Simulation summary

At the CHGNet 0.3.0 (machine-learned potential) level, cubic manganese titanium oxide (MnTi2O4) [No. 227] shows a unit-cell volume of 646.6 Å³ and a number of formula units Z of 8. According to r²SCAN, tetragonal PbVO2H [No. 123] (remark: not the ground state) has a unit-cell volume of 58.49 Å³, a number of formula units Z of 1 and a volume per atom of 11.70 Å³. At the PET-OMAD-S (machine-learned potential) level, zinc-blende ZnSe [F-43m] shows a unit-cell volume (Z = 4) of 179.0 Å³. At the optB86b-vdW level, tetragonal intermetallic HfAuCu [No. 129] shows a unit-cell volume of 100.4 Å³ and a number of atoms in the cell of 6. At the HSE06 level, tetragonal intermetallic Ag3AuIn8 [No. 89] shows a unit-cell volume (Z = 1) of 271.3 Å³. According to r²SCAN, orthorhombic nickel antimonide (Ni3Sb) [No. 59] has a unit-cell volume (Z = 2) of 100.2 Å³. At the LDA level, cubic Ne [No. 225] shows a unit-cell volume of 57.36 Å³ and a number of atoms in the cell of 4. At the PBE level, rhombohedral Mg2HfSiO6 [No. 146] shows a unit-cell volume (hexagonal axes) of 310.8 Å³ and a number of atoms in the cell of 30. According to PBEsol, orthorhombic TlAlPAs [No. 31] has a unit-cell volume of 197.2 Å³ and a number of formula units Z of 2. According to LDA, monoclinic NbSe2Br2 [No. 12] has a unit-cell volume (Z = 4) of 479.2 Å³. According to PBEsol, orthorhombic Y4Sb3Se [No. 65] has a unit-cell volume (16 atoms) of 436.5 Å³. According to r²SCAN, rhombohedral sodium lithium calcium iodide (NaLiCa2I6) [No. 146] has a unit-cell volume (hexagonal axes, 30 atoms) of 1127 Å³.